monoclinic NaTl2PuF6 (space group C2/m, #12)
functional: r2SCAN
Pu-projected spin moment magnitude from a calculation with spin-orbit coupling: 4.18 Bohr magnetons
net spin moment μ_S from a spin-orbit calculation: 4.86 μB per formula unit

RbAuBr4 (space group P21/c), K on Rb's site, in equilibrium with the phases into which the crystal would decompose
functional: r2SCAN+rVV10 with HSE06 band edges
formation energy for E_F in the middle of the band gap: 0.02 eV

tetragonal CuInGeSe4 (space group I-4, #82), indium antisite on the copper site (In(Cu)), growth conditions most conducive to defect formation
functional: r2SCAN+rVV10 with HSE06 band edges
remark: further charges may be stable
formation energy for E_F in the middle of the band gap: 1.38 eV

P63mc MoN(11-20) on P63/mmc Pr(0001)
functional: r2SCAN+rVV10
separation work: 3.26 J/m2
d_min (film–substrate): 2.31 angstrom
junction contact potential: 0.659 eV